Computed values

crystal  symmetry  case  theory  remark  result
(100) SrCu$_{2}$Sn$_{2}$ surface  C2/m, monoclinic  Sr termination above Sn  r²SCAN  -  work function 2.14 eV
ClF2Nd  R-3m, no. 166  -  rev-vdW-DF2  -  formation energy -3.67 eV per atom
ordered W$_{0.375}$Mo$_{0.625}$  P$\bar{4}$m2, tetragonal  -  EAM (force field)  without LO-TO splitting  highest zone-center phonon 274 cm⁻¹
VCo$_{5}$Pt$_{6}$  Immm, orthorhombic  -  r2SCAN+SOC  -  spin magnetisation 0.73 T
LuCu6O8Br  Fm-3m  -  r²SCAN  -  field gradient Vzz (O) -11.4 ×10²¹ V/m²; field gradient's asymmetry (O) 0.29; quadrupole coupling size (O) 7.08 MHz; highest NQR line (O) 2.09 MHz
YHfSbO$_{6}$  P$\bar{3}$1c, trigonal  electrons in the conduction band  r2SCAN+SOC  -  Seebeck coefficient at 600 K (doping 1e+18 per cm³) -559 μV/K; Seebeck coefficient at 600 K (doping 1e+19 per cm³) -365 μV/K; Seebeck coefficient at 600 K (doping 1e+20 per cm³) -200 μV/K; Seebeck coefficient at 600 K (doping 1e+21 per cm³) -123 μV/K
Ti$_{0.267}$Nb$_{0.733}$C  Fm$\bar{3}$m, cubic  randomly mixed alloy  r²SCAN  -  volume 11.0 Å³ per atom
La2Pu2O7  Fd-3m  -  r²SCAN  -  magnetic moment 0.73 μB per atom
ordered InTa$_{0.5}$Nb$_{0.5}$O$_{4}$  P2, monoclinic  (010) biaxial strain, ε = -1.5%  PET-OMAD-S (machine-learned potential)  -  energy relative to the unstrained cell 4.519 meV/atom; mean in-plane stress, positive in tension -4.003 GPa
C$_{5}$H$_{4}$O$_{2}$N$_{2}$  P2$_{1}$/m, monoclinic  -  r2SCAN+rVV10  -  electron density of states mass 4.8 m_e; effective density of conduction states at 300 K 2.6e+20 per cm³; distance to the next conduction band 0.22 eV; hole mass 12 m_e; hole density of states mass 15 m_e; effective density of valence states at 300 K 1.5e+21 per cm³
ordered ScSn$_{0.5}$Ge$_{0.5}$SbTe$_{4}$  Pm, monoclinic  -  GW (G0W0 from r2SCAN)  -  calculated band gap 0.65 eV
Cr$_{6}$PdGa$_{4}$  Cmc2$_{1}$, orthorhombic  -  PBEsol+DMFT at 600 K with a fixed double counting  -  magnetic ions' share of the states at the poorer edge of the gap by DMFT, taken as 0 if there is no gap or a wide band sets it 0.00 %